{"compound": "LaAg(SeO₄)₂", "space_group": "P1̄", "method": "r²SCAN", "hull distance [meV/atom]": 0.0, "cohesive energy (E_coh) [eV/atom]": 4.28, "volumetric mass density [g/cm3]": 5.03}
{"compound": "SrZrAs₂", "space_group": "R3̄m", "method": "r2SCAN+rVV10", "mean Bader basin volume V_Bader of Sr [Å^3]": 18.8, "mean Bader basin volume V_Bader of Zr [Å^3]": 14.7, "mean Bader basin volume V_Bader of As [Å^3]": 32.6}
{"compound": "dipotassium tetrachlorozincate", "space_group": "Pnma", "method": "r2SCAN+rVV10", "effective mass of electrons [m_0]": 0.46}
{"compound": "CoNiZnAl", "space_group": "P4mm", "method": "r²SCAN", "CIE L*": 78, "CIELAB a*": 2, "yellowness (b*)": 7, "C*": 7}
{"compound": "ZrMnNiAl₅", "space_group": "I4mm", "method": "r²SCAN", "ρ × λ (worst axis) [×10⁻¹⁶ Ω m²]": 20.8, "charge-current spin polarization P_j [%]": 39}
{"compound": "ordered Cd₀.₂Zn₀.₈Se", "space_group": "R3m", "system": "Se vacancy (V_Se), 3a site (0, 0, 0.64), most favorable growth conditions for the defect", "method": "r2SCAN with HSE06 band edges", "formation energy E_f of the defect with charge +2 for a Fermi level at the top of the valence band [eV]": -0.38, "formation energy E_f of the defect with charge +1 for a Fermi level at the top of the valence band [eV]": 0.27, "formation energy E_f of the defect with charge 0 for a Fermi level at the top of the valence band [eV]": 0.19, "formation energy E_f of the defect with charge -1 for a Fermi level at the top of the valence band [eV]": 2.34, "formation energy E_f of the defect with charge -2 for a Fermi level at the top of the valence band [eV]": 4.42}
{"compound": "Y₄Ni₂C₅", "space_group": "Pmm2", "method": "r²SCAN", "shortest C–C distance [Å]": 1.39, "closest Ni–C contact distance [Å]": 1.93, "closest Y–C contact distance [Å]": 2.38}
{"compound": "Sr3Mg2Ag7", "space_group": "R-3m", "method": "r²SCAN", "Bader partial charge averaged over Sr sites [e]": 1.31, "Bader partial charge averaged over Mg sites [e]": 1.37, "Bader partial charge averaged over Ag sites [e]": -0.95}
{"compound": "Cu2ZnSiSe2S2", "space_group": "C2", "method": "r²SCAN", "theoretical minimum direct energy gap [eV]": 1.24}
{"compound": "Ti6VIr5", "space_group": "Cmmm", "method": "r²SCAN", "CIE L*": 81, "CIELAB a*": 1, "yellowness (b*)": 7, "C*": 8}
{"compound": "Zr4Ga3Ge", "space_group": "Pmm2", "method": "r²SCAN", "EFG V_zz (Ge) [×10²¹ V/m²]": -4.14, "asymmetry parameter η of the Ge EFG tensor": 0.06, "magnitude of C_Q(Ge) [MHz]": 19.6, "Ge NQR frequency ν_NQR (highest line) [MHz]": 3.27}
{"compound": "ordered Hg₀.₂₅Zn₀.₇₅Sb₂", "space_group": "P2₁", "method": "r2SCAN+rVV10", "volumetric mass density [g/cm3]": 5.99, "formation energy with respect to competing phases [meV/atom]": 36, "cohesive energy (E_coh) [eV/atom]": 2.35}
{"compound": "Nb3Co3N", "space_group": "Fd-3m", "method": "r²SCAN", "volume magnetization μ_0M [T]": 0.62, "spin polarization P at the Fermi energy [%]": 9}
{"compound": "Hf₂N₂S", "space_group": "P3̄m1", "system": "Hf vacancy (V_Hf)", "method": "r2SCAN with HSE06 band edges", "ZPL energy for electron capture by the -3 charge state [eV]": 0.94, "E_rel (e⁻ capture at q = -3) [eV]": 0.61, "average vibrational quantum for electron capture by a centre of charge -3 [meV]": 43, "lower limit on the Huang–Rhys factor for electron capture by a center of charge -3": 14.1, "classical nonradiative multiphonon (NMP) barrier for electron capture in charge state -3 [eV]": 0.05}
{"compound": "Ba₂Bi₂O₂Te₃", "space_group": "C2/m", "system": "calculated at 300 K", "method": "r2SCAN+rVV10", "wavenumber below which vibrational modes carry 50% of the heat current [1/cm]": 38, "wavenumber below which vibrational modes carry 90% of the heat current [1/cm]": 266}
{"compound": "RbPuGeSe₃", "space_group": "P2₁/m", "method": "r2SCAN+rVV10", "valence band edge splitting ΔE_v between spin channels [eV]": 0.67, "energy of the other spin channel's band edge above the conduction band minimum [eV]": 0.02}